Rb2CuV2O4(PO4)2 (P21/c)
functional: r²SCAN+U
cell volume (38 atoms): 540.4 Å³

Ba₃Fe₃O₆(BO₃)₂ (R-3m, No. 166)
functional: r²SCAN+U
cell volume (hexagonal axes): 789.6 Å³
number of formula units Z: 3

PdNb₂TeSe₅ (Cm, No. 8)
functional: r²SCAN+rVV10
cell volume (Z = 2): 415.0 Å³

Hf₃TiS₄Se₄ (P-3m1, No. 164)
functional: r²SCAN+D3(BJ)
cell volume: 274.7 Å³
number of atoms in the cell: 12

TiPdSi (Pnma, No. 62)
functional: MACE-MPA-0 (machine-learned potential)
cell volume (12 atoms): 178.6 Å³
volume per atom: 14.88 Å³

SrMgPd (Pnma, No. 62)
functional: r²SCAN
cell volume (Z = 4): 299.6 Å³

Cu2TiN2 (P-3m1)
functional: LDA
cell volume (5 atoms): 48.44 Å³

KBa₇Hf₈N₁₆ (Amm2, No. 38)
functional: r²SCAN
cell volume: 1146 Å³
number of atoms in the cell: 64
volume per atom: 17.90 Å³

NiSn₄ (Ccce, No. 68)
functional: GGA-PBEsol
cell volume: 444.1 Å³
number of formula units Z: 4
volume per atom: 22.20 Å³

CuNiO₂ (Pmmm, No. 47)
functional: N12
cell volume: 35.43 Å³
number of formula units Z: 1
volume per atom: 8.858 Å³

BAl₃N₂As₂ (P3m1, No. 156)
functional: LDA
cell volume: 111.9 Å³
number of formula units Z: 1

Ta₃TiP₄ (Pm-3m, No. 221)
functional: GGA-PBE
cell volume: 128.9 Å³
number of formula units Z: 1
volume per atom: 16.11 Å³

ZnMo₆S₁₄Cl₁₀ (R3m, No. 160)
functional: r²SCAN+D4
cell volume (hexagonal axes): 2364 Å³
number of atoms in the cell: 93
volume per atom: 25.42 Å³

Lu₃InO₆ (R-3, No. 148)
functional: r²SCAN
cell volume (hexagonal axes, 60 atoms): 824.4 Å³

RbK₃Bi₈ (P-4m2, No. 115)
functional: GGA-PBE
cell volume: 455.8 Å³
number of formula units Z: 1

hexagonal perovskite Ba₅Nb₄O₁₅
functional: vdW-DF-cx
cell volume (Z = 1): 339.4 Å³

huttonite (thorium orthosilicate)
functional: r²SCAN
cell volume (Z = 4): 298.6 Å³

Sc₂AlPAs₂ (P-6m2, No. 187)
functional: GGA-PBEsol
cell volume: 157.6 Å³
number of formula units Z: 1

Tl₂BaSnSe₄ (I-42m, No. 121)
functional: r²SCAN+rVV10
cell volume (16 atoms): 481.1 Å³

Y3Al4Ge2 (P-62m)
functional: SCAN+rVV10
cell volume (9 atoms): 179.8 Å³

SrInGeH (P3m1, No. 156)
functional: r²SCANh
cell volume (4 atoms): 87.32 Å³

TlAlW₂O₈ (P-3m1, No. 164)
functional: r²SCAN+rVV10
cell volume (Z = 1): 193.4 Å³

langbeinite-type Cs₂Mg₂W₃O₁₂
functional: HSE
cell volume (76 atoms): 1325 Å³

TlGaCl₆ (R-3, No. 148)
functional: BLYP
cell volume (hexagonal axes): 653.4 Å³
number of atoms in the cell: 24